beta-FeSO₄ | HSE | volume of the conventional unit cell: 289.4 Å³ | number of formula units Z: 4
Gd6C3Cl5 in C2/m | r²SCAN | conventional cell volume (28 atoms): 619.9 Å³
gold tantalum hydride AuTaH₆ in R3̄m | SevenNet-0 (machine-learned potential) (remark: doubtful: it relaxed to a cell whose proportions differ from the given one's by over 8%) | unit cell volume (hexagonal axes): 177.1 Å³ | number of atoms in the cell: 24
Sr2Sc2Bi2S in I4/mmm | r2SCAN+rVV10 | cell volume (Z = 2): 408.9 Å³
strontium tin bismuth arsenide Sr₂SnBiAs in P2₁/m | r2SCAN+rVV10 | unit cell volume (Z = 2): 348.2 Å³
LuMg5Pd3Zn3 in Imm2 | HSE | volume of the unit cell: 421.9 Å³ | number of formula units Z: 2 | volume per atom: 17.58 Å³
MnP-type IrSi in Pnma | PET-MAD-S 1.6 (machine-learned potential) (remark: doubtful: it relaxed to a cell whose proportions differ from the given one's by over 8%) | conventional cell volume: 115.2 Å³ | number of formula units Z: 4
InGa6N4As3 in R3m | MACE-MPA-0 (machine-learned potential) | volume of the conventional unit cell (hexagonal axes): 716.6 Å³ | number of formula units Z: 3
ZnAlNSe in R3m | HSE | cell volume (hexagonal axes): 187.1 Å³ | number of formula units Z: 3 | volume per atom: 15.59 Å³
LiZnSb in F-43m | r²SCAN | unit cell volume (12 atoms): 255.2 Å³ | volume per atom: 21.27 Å³
Ga₅N₂P₂Sb in R3m | PET-MAD-S 1.6 (machine-learned potential) | volume of the conventional unit cell (hexagonal axes, Z = 3): 537.4 Å³
Ca2ZnAl3 in R-3m | r2SCAN+SOC | cell volume (hexagonal axes, 18 atoms): 373.3 Å³ | volume per atom: 20.74 Å³
Ni-Ag compound NiAg₃ in I4/mmm | MACE-MPA-0 (machine-learned potential) | cell volume V (8 atoms): 129.5 Å³
scandium molybdenum sulfide Sc₂MoS in R3̄m | r²SCAN | cell volume V (hexagonal axes): 224.2 Å³ | number of atoms in the cell: 12
copper germanide Cu₂Ge in Fm3̄m | DFT-LDA | conventional cell volume (Z = 4): 170.6 Å³
tantalum selenide Ta₂Se₅ in Pmmn | rVV10 | unit cell volume (14 atoms): 455.7 Å³